Simulation summary

Crystal & Space group & Case & expt. & Method & Remark & Result \\
\hline
trigonal CdMg$_2$O$_3$ & No. 164 & Mg-site Al, defect formation energy minimized over growth conditions & - & r2SCAN with HSE06 band edges & further charges may be stable & charge-state +1 formation energy (E$_F$ at the VB maximum) -2.22 eV; charge-state 0 formation energy (E$_F$ at the VB maximum) 1.40 eV \\
trigonal BGaAlP$_3$ & No. 156 & - & - & MACE-MPA-0 (machine-learned potential) & - & mean atomic volume 17.7 Å³ per atom \\
tetragonal Sc$_2$SiS & No. 141 & - & - & r2SCAN & - & G-modulus 58 GPa; modulus of elasticity 143 GPa \\
monoclinic CdCa$_2$Br$_6$ & No. 12 & - & - & SevenNet-l3i5+D3(BJ) (machine-learned potential) & - & ΔE$_f$ -1.88 eV atom⁻¹ \\
rhombohedral AlCdSbSe & No. 160 & - & - & PET-OMAD-S (machine-learned potential) & - & C$_{44}$ 17.75 GPa; Hill-averaged Poisson ratio 0.320; longitudinal acoustic velocity (polycrystalline average) 3.944 km s⁻¹; v$_t$ (polycrystal) 2.030 km s⁻¹; Θ$_D$ (elastic) 221.6 K \\
monoclinic Ce$_2$Si$_2$O$_7$ & No. 14 & - & - & HSE06 & - & magnitude of the largest Ce magnetic moment within atomic spheres 0.94 μB \\
ZnCoCr4O8 & F-43m & - & - & r2SCAN+U & - & G-modulus 77 GPa; modulus of elasticity 206 GPa \\
hexagonal V$_2$AlC(0001)/1T'-MoTe$_2$(001) & - & - & - & r2SCAN+rVV10 & - & interface separation energy 2.02 J m-2; shortest distance across the interface 2.50 Å; work function of V$_2$AlC minus that of MoTe$_2$ 0.20 eV \\
orthorhombic SnIn$_2$ZnN$_4$ & No. 31 & - & - & r2SCAN & - & mean atomic volume 14.5 Å³ per atom \\
orthorhombic ordered TiGe$_{0.5}$Si$_{0.5}$ & No. 38 & - & - & r2SCAN & - & ħω_p 2.6 eV; root-mean-square Fermi velocity 0.37 ×10⁶ m/s; sum of the spin-up and spin-down DOS at the Fermi energy 0.28 per eV per atom; total e–ph coupling constant 0.15; electron-phonon coupling parameter for transport 0.16; phonon energy at 50% of the integrated transport EPC strength λ$_{tr}$ 27 meV \\
bixbyite-type Tl$_2$O$_3$ & - & - & formation enthalpy = -390.6 kJ/mol (298 K) & SCAN & - & ΔE$_f$ -0.68 eV atom⁻¹ \\
InS & P-6m2 & - & - & r2SCAN and r2SCAN+rVV10 & - & largest electro-optic tensor element r$_{ij}$ 2.77 pm/V; maximum n³r 45.4 pm/V; maximum electro-optic figure of merit n³r/ε (ε along the field) 4.62 pm/V \\
triclinic Cu$_2$C$_3$S$_3$ & No. 2 & under 3 GPa & - & SOGGA & - & N(E) within ~0.4 eV of E$_F$ 0.214 states/eV per atom \\
H3OBr & R3m & sheet, 2 layers & - & HSE06+D3 & - & thickness between the outermost atoms 4.251 Å; average interlayer spacing 3.250 Å \\
non-crystalline La$_{0.44}$Ta$_{0.25}$Si$_{0.21}$Hf$_{0.1}$O$_{1.905}$ & - & - & - & r2SCAN+rVV10 & a learned potential made the glass & c$_v$ (harmonic, 100 K) 0.157 J/(g K); c$_v$ (harmonic, 150 K) 0.222 J/(g K); c$_v$ (harmonic, 200 K) 0.272 J/(g K); c$_v$ (harmonic, 250 K) 0.309 J/(g K); c$_v$ (harmonic, 300 K) 0.337 J/(g K); c$_v$ (harmonic, 400 K) 0.375 J/(g K) \\
triclinic Sn$_3$Pt$_4$GeSe$_4$ & No. 1 & - & - & r2SCAN & - & average electron effective mass 0.17 m_e \\
cubic SnMg$_6$O$_8$ & No. 225 & Sn-on-Mg antisite defect & - & r2SCAN with HSE06 band edges & further charges may be stable; The perfect crystal gains by a distortion that a defect or a carrier set off in another calculation, so it is probably unstable at 0 K, and these numbers are for the undistorted form & emission linewidth at 300 K for hole capture by the 0 charge state 0.78 eV \\
hexagonal RuMnAs & No. 189 & - & - & r2SCAN & - & ΔE$_f$ -0.39 eV atom⁻¹ \\
CaZnFe(AsO4)2(O2) & P-1 & - & - & r2SCAN+U & - & B/G 1.86; speed of longitudinal sound waves 5.29 km s⁻¹; speed of sound (transverse waves) 2.96 km s⁻¹; Debye sound velocity v$_D$ 3.30 km s⁻¹; Debye temperature (Θ$_D$) 425 K; κ$_{ph}$,min 1.2 W/m-K \\
rhombohedral PtMnTi$_2$Sb$_2$ & No. 160 & - & - & r2SCAN & - & logarithmic derivative of the magnetic moment with respect to volume 3.14; hydrostatic bulk modulus 109 GPa \\
fcc Pt(100)/cubic KMgF$_3$(100) & - & - & - & r2SCAN+rVV10 & - & shortest distance across the interface 2.70 Å; dipole-induced potential shift at the interface 0.938 eV \\
tetragonal AuRb$_2$K$_3$O$_2$Te & No. 115 & - & - & LDA & - & harmonic mean of the directional hole effective masses 1.620 m_e \\
AlB2-type ZrB$_2$ & No. 191 & [0001], [1$\bar{1}$00] shear strain component = +1.5% & - & r2SCAN & - & N(E) within ~0.2 eV of E$_F$ 0.104 states/eV per atom; ⟨ρλ⟩ (orientational average) 22.43 10⁻¹⁶ Ω m²; strain energy 1.838 meV/atom; τ$_{shear}$ 3.827 GPa \\
FeSi2 & Fm-3m & - & FeSi2 (Cmce): bulk modulus = 243.5 GPa & r2SCAN & - & logarithmic derivative of the magnetic moment with respect to volume 5.97; hydrostatic bulk modulus 151 GPa \\